DFT results

Li₂MgGeO₄ (C2/m) by r²SCAN => cell volume V (Z = 4) 276.5 Å³
KNbS₃ (Amm2) by SevenNet-0 (machine-learned potential) (remark: doubtful: it relaxed to a cell whose proportions differ from the given one's by over 8%) => unit cell volume 254.4 Å³, number of atoms in the cell 10, volume per atom 25.44 Å³
Cd₃HgSe₄ (R3m) by GGA-PBEsol => volume of the unit cell (hexagonal axes) 679.5 Å³, number of formula units Z 3, volume per atom 28.31 Å³
Mg5SnSe4Te2 (Pmm2) by r²SCAN => cell volume 290.8 Å³, number of formula units Z 1
TlOH (P2₁3) by r²SCAN+rVV10 => unit cell volume 189.8 Å³, number of formula units Z 4
Sr₄Y₃F₁₇ (P1) by r²SCAN => unit-cell volume (48 atoms) 647.5 Å³
Ir₃Ga₂Al (P4/mmm) by LDA => unit cell volume (Z = 1) 80.71 Å³
In₂Al₅As₅P₂ (R3m) by PET-MAD-S 1.6 (machine-learned potential) => unit cell volume (hexagonal axes) 995.2 Å³, number of atoms in the cell 42
Zr3Sn (Pm-3m) by SCAN+rVV10 => unit cell volume (4 atoms) 87.79 Å³
Sn₄PbS₂Se₃ (Imm2) by HSE => unit-cell volume 543.8 Å³, number of formula units Z 2
Na₄Mn₃US₈ (R3̄m) by r²SCAN => unit cell volume (hexagonal axes, Z = 3) 963.4 Å³
KYS₂ (R3̄m) by HSE => cell volume (hexagonal axes) 310.7 Å³, number of formula units Z 3
CaLa₂SnN (P4/mmm) by PET-MAD-S 1.6 (machine-learned potential) => volume of the unit cell (5 atoms) 127.6 Å³
ordered In₀.₅Ga₀.₅P (P3m1) by GFN1-xTB (tight binding) => conventional cell volume 290.0 Å³, number of atoms in the cell 12
LiAsO₃ (R3c) by HSE => conventional cell volume (hexagonal axes, Z = 6) 252.3 Å³
Zr₂C (P3̄m1) by OFR2 => unit cell volume 51.40 Å³, number of atoms in the cell 3
Al₅PAs₃Sb (Imm2) by PET-MAD-S 1.6+D3(BJ) (machine-learned potential) => volume of the unit cell (20 atoms) 465.8 Å³
Zr₄C₃O (Cmmm) by r²SCAN => conventional cell volume (16 atoms) 205.3 Å³
NiMnSc₂O₆ (R3) by r²SCAN+U => unit-cell volume (hexagonal axes) 316.2 Å³, number of atoms in the cell 30, volume per atom 10.54 Å³
CrTiO₄ (Pmmm) by r²SCAN+U => unit cell volume (Z = 2) 120.5 Å³
CaAu₂Sn₇ (I4/mmm) by HSE => unit-cell volume (20 atoms) 525.8 Å³, volume per atom 26.29 Å³
NbW₂MoB₄ (Amm2) by r²SCAN => conventional cell volume 169.1 Å³, number of formula units Z 2
Li₄Co₃NiO₈ (R3̄m) by PBE+U => unit cell volume (hexagonal axes, 48 atoms) 398.4 Å³
SrVN₂ (P4/nmm) by r²SCAN => cell volume 110.8 Å³, number of formula units Z 2